DFT results

Formula, Space group, Functional, Bulk modulus [GPa]
Mg3GaSn4, Pmmm, r²SCAN, 51
Ag2HgSnSe2Te2, "Fmm2, orthorhombic", PET-OMAD-S (machine-learned potential), 46
intermetallic VMn2Co5, "I4/mmm, tetragonal", r²SCAN, 166
barium strontium iron oxide BaSrFeO4, "Cmcm, orthorhombic", r2SCAN+U, 111
ordered Y3In0.25Al1.75, "I4/mcm, tetragonal", r²SCAN, 59
intermetallic Nb3Cu, "Cmmm, orthorhombic", PET-OMAD-S (machine-learned potential), 153
palladium titanium telluride PdTi4Te8, "P3m1, trigonal", r²SCAN, 37
Mn2NbSe6, C2/m, r2SCAN+rVV10, 35